DFT results

Formula & Space group & Functional & Remark & Result \\
\hline
Zn$_9$Al$_2$Ga & #2 & hybrid DFT (HSE06) & - & conventional cell volume (12 atoms) 189.3 Å³; volume per atom 15.78 Å³ \\
NbMoSn$_2$ & #13 & DFT (r2SCAN) & - & cell volume 2042 Å³; number of atoms in the cell 80 \\
Sc$_4$Li$_2$Al$_3$Ga & #38 & PET-OMAD-S (machine-learned potential) & - & unit cell volume 391.0 Å³; number of formula units Z 2 \\
CaSn$_7$Nb$_8$O$_{28}$ & #5 & r²SCANh & - & cell volume V 1243 Å³; number of formula units Z 2; volume per atom 14.13 Å³ \\
CsIn$_3$Te$_5$ & #8 & DFT-PBE & - & unit cell volume (Z = 2) 758.7 Å³ \\
Y$_8$NSe$_3$S$_3$ & #166 & DFT (r2SCAN) & - & volume of the conventional unit cell (hexagonal axes) 1034 Å³; number of formula units Z 3 \\
ordered ZnSe$_{0.25}$Te$_{0.75}$ & #65 & DFT (r2SCAN) & - & unit cell volume (16 atoms) 357.3 Å³ \\
CoPt$_2$Ni & #65 & DFT-PBE & - & volume of the conventional unit cell (Z = 2) 108.0 Å³ \\
WReS$_2$Se$_2$ & #156 & PBE+D3(BJ) & - & conventional cell volume (6 atoms) 109.8 Å³ \\
Kr (krypton) & #225 & r²SCAN+D4+SOC & - & unit cell volume 187.8 Å³; number of atoms in the cell 4 \\
TiNbN$_2$ & #123 & rev-vdW-DF2 & - & conventional cell volume (Z = 1) 41.09 Å³; volume per atom 10.27 Å³ \\
MoSSe & #156 & GFN1-xTB (tight binding) & doubtful: it relaxed to a cell whose proportions differ from the given one's by over 8% & unit cell volume (9 atoms) 170.3 Å³; volume per atom 18.92 Å³ \\
Nb$_4$Fe$_2$NiPtSn$_4$ & #82 & WC & - & unit cell volume (24 atoms) 431.7 Å³; volume per atom 17.99 Å³ \\
Ca$_2$InO$_3$Cl & #129 & DFT (r2SCAN) & - & cell volume 225.0 Å³; number of formula units Z 2 \\
MnRh & Pm-3m & DFT (r2SCAN) & - & unit cell volume (2 atoms) 27.67 Å³ \\
Ga$_3$Se$_4$ & #215 & r²SCAN+rVV10 & - & volume of the conventional unit cell (7 atoms) 176.9 Å³ \\